Simulation summary

| Crystal | Symmetry | System | Theory | Remark | Result |
|---|---|---|---|---|---|
| SnPb$_{3}$Se$_{3}$Te | Amm2 | - | SCAN | - | V/N 29.8 Å³/atom |
| TaRuZnO$_{6}$ | P4$_{2}$nm | - | DFT-r2SCAN | without LO-TO splitting | highest optical phonon frequency at Γ 847 cm^-1 |
| PtMoW$_{2}$ | P4/mmm | - | SOGGA | - | frequency of the lowest Γ-point optical mode (negative values denote imaginary frequencies) 132.0 cm^-1 |
| MnTe$_{2}$S$_{6}$ | C2/m | - | r2SCAN+rVV10 | - | shear modulus μ 10.4 GPa; Young's modulus 27.8 GPa; ν 0.34; density 4.04 g/cm^3; inverse volume compressibility 24.1 GPa; universal elastic anisotropy (A$_{U}$) 5.4 |
| CrGaAg$_{2}$F$_{8}$ | Cmmm | - | r2SCAN+U | - | electric field gradient (EFG) V$_{zz}$ at chromium nuclei -6.70 ×10²¹ V/m²; Cr-site field-gradient asymmetry parameter 0.37; magnitude of the Cr quadrupole coupling constant 24.3 MHz; highest Cr NQR frequency 12.4 MHz |
| V$_{5}$CdRb$_{4}$O$_{15}$Cl | P4 | - | DFT-HSE06 | - | calculated E$_{g}$^dir 3.63 eV; calculated SOC-corrected band gap 3.60 eV |
| Ti$_{4}$ScLuLi$_{8}$Te$_{13}$ | P3m1 | - | DFT-PBEsol | the magnetic order is undecided | net spin moment 0.07 μB/atom |
| Zn$_{4}$Si | I4/m | - | HISS | - | V/N 15.0 Å³/atom |
| La2Hf2O7 | P21 | neutral La vacancy, site 2a at 0.23 0.45 0.41, La-rich | DFT-r2SCAN | - | E$_{f}$ 13.05 eV |
| Ba2FeSnO6 | P4/mmm | - | r2SCAN+U | - | absolute value of the spin moment μ$_{S}$ at the Fe site (SOC included) 3.56 μ_B; net spin moment with SOC 4.00 μB per formula unit |
| corundum Al$_{2}$O$_{3}$ | - | interstitial silicon diffusion, q = +4 | DFT-HSE06 | r2SCAN's barrier changed by +0.51 eV from the smaller supercell to the larger, so it may not be converged in the cell's size | E$_{mig}$ for 3D diffusion 3.21 eV |
| AuIrTi$_{4}$ | P4/mmm | - | DFT-HSE06 | doubtful: it includes the strain energy of another functional's geometry | E$_{f}$ -0.61 eV/atom |
| Ba2CaMg9 | R-3m | - | DFT-r2SCAN | - | dip position in the reflection spectrum 470 nm; dip reflectance 65 % |
| MnRhGe | Ima2 | - | DFT-r2SCAN | - | ε″ (interband, 3 eV) 18; ε″ (interband, 5 eV) 8.6 |
| Ta$_{54}$C | P4/mmm | spin-restricted | DFT-r2SCAN | - | V/N 17.9 Å³/atom |
| ordered W$_{0.5}$Mo$_{0.5}$N$_{2}$ | Pc | spin-restricted | DFT-r2SCAN | - | calculated bandgap 0.00 eV |
| Al$_{7}$P$_{3}$As$_{4}$ | P1 | antimony-for-arsenic substitution (Sb$_{As}$) (site 4 of 4), 1 out of 8 | TPSS | - | calculated largest E$_{g}$ near the Fermi energy 1.264 eV; calculated gap between the highest occupied and lowest unoccupied levels 1.264 eV |
| MoMg$_{2}$O$_{4}$ | P4$_{1}$22 | at T = 600 K | r2SCAN+U | - | heat-carrier mean free path (median) 40 nm; median group velocity of heat-carrying phonons 3.7 km/s; median lifetime of heat-carrying phonons 9.1 ps |
| Zn$_{4}$PtCa | F-43m | - | r2SCAN shifted to the HSE06 gap | - | 589 nm absorption coefficient due to k-conserving transitions 85 per μm; ideal PCE at 0.5 μm absorber thickness (direct transitions only) 0.1 % |
| GaYO$_{3}$ | C2/c | neutral gallium-on-yttrium antisite (Ga$_{Y}$) (site 1 of 2), calculated in a cell of 40 atoms | DFT-HSE06 | - | mean radial displacement of the defect's first coordination shell (positive outward) -0.177 angstrom; largest displacement magnitude among host-lattice atoms 0.209 angstrom |
| AcV3(BO3)4 | R3 | - | r2SCAN+U shifted to the HSE06 gap | - | ordinary refractive index at 589 nm 1.95; refractive index at 589 nm for light polarized along c 1.87 |
| TiPtBa$_{2}$O$_{6}$ | Fm-3m | at T = 300 K | DFT-r2SCAN | - | lattice thermal conductivity κ$_{L}$ 7.5 W/m-K; lattice thermal conductivity without isotope scattering 7.5 W/m-K; phonon thermal conductivity for a grain size of 100 nm 4.9 W/m-K; thermal diffusivity of the lattice 2.9 mm²/s; constant-volume heat capacity 2.61 MJ/(m³ K); anharmonic linewidth/frequency (heat-capacity-weighted, %) 2.1 |
| Y4Pt3Ag | Pm | - | DFT-r2SCAN | - | electric field gradient (EFG) V$_{zz}$ at silver nuclei -9.07 ×10²¹ V/m²; Ag-site field-gradient asymmetry parameter 0.72 |
| Bi2TaNbO8 | P2 | - | DFT-r2SCAN | - | frequency of the lowest Γ-point optical mode (negative values denote imaginary frequencies) 55.19 cm^-1; mean high-frequency relative permittivity 6.013; directionally averaged long-wavelength refractive index 2.452 |